DFT results

DFT-r2SCAN predicts that the gallium–vacancy complex (GaZn–VZn) in ZnO has a transition level above valence band (+1/0) of -0.14 eV and a transition level above valence band (0/-1) of 0.27 eV.
DFT-r2SCAN gives orthorhombic GaDy4SbS9 (space group Aea2) a field gradient Vzz (Ga) of -1.89 ×10²¹ V/m², a field gradient's asymmetry (Ga) of 0.53, a quadrupole coupling size (Ga) of 7.82 MHz, a highest NQR line (Ga) of 4.09 MHz, a field gradient Vzz (Sb) of -25.5 ×10²¹ V/m² and a field gradient's asymmetry (Sb) of 0.65.
DFT-PBEsol predicts that orthorhombic Pb3CdS2Se2 (space group Pmm2) (keeping the MgPb3S2Se2 lattice) has a lowest optical phonon at the zone centre (negative if imaginary) of 33.37 cm⁻¹.
DFT-r2SCAN predicts that tetragonal ZnPdLa2As2O2 (space group P-4m2) (-0.8% uniaxial strain parallel to [100]) has a volume of 18.8 Å³/atom.
DFT-r2SCAN gives Ta2V2WCr (space group P4mm) a density of states within about 0.4 eV of the Fermi level of 1.066 states/eV per atom, a highest zone-centre vibration of the computed cell of 299.7 cm⁻¹ and an energy of mixing from Ta4WCr and V4WCr in the P4/mmm structure of 20.45 meV/atom.
r2SCAN + spin-orbit coupling gives triclinic C11H12O2 (space group P-1) a valence spin splitting of 0.00 meV, a valence spin splitting coefficient α of 0.00 eV Å, a conduction spin splitting of 0.00 meV and a conduction spin splitting coefficient α of 0.00 eV Å.
DFT-HSE06 predicts that tetragonal Cu3SbTe4 (space group I-42m) has a calculated band gap with spin-orbit coupling of 0.00 eV.
DFT-PBEsol gives tetragonal Pd2CoSc3 (space group P4/mmm) (remark: without LO-TO splitting) a top optical phonon of 278 cm-1.
DFT-r2SCAN predicts that monoclinic Pd3Se4 (space group C2/m) has a nearest neighbours (Pd–Se) of 2.53 Å.
r2SCAN with HSE06 band edges predicts that the cadmium self-interstitial (Cd_i) in cubic ZnCd3S4 (space group P-43m) (growth conditions giving the lowest defect formation energy) (remark: further charges may be stable) has a formation energy with Fermi level at valence band top (charge 0) of 2.83 eV.
r2SCAN+U gives Ba3Zr2VO9 (space group C2/m) a mean Bader charge (Ba) of 1.57 e, a mean Bader charge (Zr) of 2.62 e, a mean Bader charge (V) of 2.23 e and a mean Bader charge (O) of -1.35 e.
PBEsol+DMFT predicts that trigonal Ga2AuPdZr2 (space group P-3m1) (superlattice, 2/2 stacking) has a calculated band gap of 0.00 eV.
r2SCAN+U gives YBiCr2O6 (space group R3) a mean Bader basin volume (Y) of 12.7 Å³, a mean Bader basin volume (Bi) of 16.4 Å³, a mean Bader basin volume (Cr) of 7.5 Å³ and a mean Bader basin volume (O) of 11.8 Å³.
r2SCAN+rVV10 predicts that P6/mmm SrPd5(11-21) on Pbcn Mo2C(010) has a work of separation of 3.73 J/m², a shortest distance across of 2.11 Å and a contact potential of -0.334 eV.
revTPSS gives GaAs a TO phonon at Γ of 259 cm⁻¹. In the lab, GaAs (F-43m) shows a zone-centre TO phonon of 268.6 cm⁻¹ (zincblende, Raman).
PET-MAD-S 1.6 (machine-learned potential) predicts that monoclinic LiNaBF5 (space group C2/c) has a shear modulus (Hill average) of 20.33 GPa, a Young's modulus (Hill average) of 50.77 GPa, a highest zone-centre vibration of the computed cell of 1072 cm⁻¹, a Poisson's ratio (Hill average) of 0.249, a longitudinal speed of sound in a polycrystal of 4.927 km/s and a transverse speed of sound in a polycrystal of 2.849 km/s.
DFT-r2SCAN predicts that orthorhombic PtPdNi (space group Cmcm) has a magnetisation of 0.47 T and a spin polarisation at Fermi level of -66 %.
r2SCAN+rVV10 shifted to the HSE06 gap gives CsCdIrBr6 (space group P312) an onset of direct absorption at 1 per μm of 3.49 eV, a calculated onset above band gap of 0.07 eV, an onset of direct absorption at 10 per μm of 3.65 eV, a direct absorption at 589 nm of 0.00 per μm and an efficiency of an ideal solar cell 0.5 μm thick by direct absorption of 1.3 %.
DFT-PBEsol gives K2BrCl (space group P4/mmm) (3 + 3 superlattice) a mean electronic relative permittivity of 2.500, a long-wavelength refractive index (mean over directions) of 1.581 and a birefringence (extraordinary less ordinary index) of -0.003.
r2SCAN+rVV10 predicts that orthorhombic CsCuO(010) with a rock-salt LaBi(100) overlayer (remark: this method failed a lab check: work of separation) has a work of separation of 0.65 J/m².
DFT-r2SCAN predicts that the rhombohedral Zr6ON(01-12) surface (space group R32) has a surface energy of 1.95 J/m2.
DFT-r2SCAN gives trigonal Pt2PdBaSi2 (space group P-3m1) (remark: metallic, and in good metals electrons carry most of the heat) a bulk over shear modulus of 2.78, a longitudinal sound speed of 4.08 km/s, a transverse sound speed of 2.01 km/s, a mean sound speed of 2.26 km/s, a Debye temperature of 249 K and a minimum lattice thermal conductivity of 0.62 W/(m K).
PET-OMat-S (machine-learned potential) gives Ti8Re (space group I4/mmm) an energy of formation of -0.05 eV/atom.
DFT-r2SCAN predicts that tetragonal GaY2 (space group I4/mcm) has a colour CIELAB (L*) of 68, a colour CIELAB (a*) of 3, a colour CIELAB (b*) of 2 and a colour CIELAB (C*) of 3.